DFT results

Nb$_2$Se$_5$ (space group Pmmn, no. 59) by rVV10 → theoretical lowest direct bandgap 0.540 eV
AgRh$_2$B (space group R3m, no. 160) by r2SCAN meta-GGA → ε′(633 nm) -6.5, imaginary part of the dielectric constant at a wavelength of 633 nm 14
PbZrO3 (space group Pba2) by HSE06 hybrid DFT → theoretical lowest direct bandgap 4.10 eV, theoretical energy gap including spin-orbit interaction 3.84 eV, theoretical minimum direct band gap with spin-orbit coupling 3.84 eV
IrMoNb$_2$ (space group P4/mmm, no. 123) by r2SCAN meta-GGA → avg. Bader vol. (Nb) 13.5 Å³, avg. Bader vol. (Mo) 17.1 Å³, avg. Bader vol. (Ir) 21.4 Å³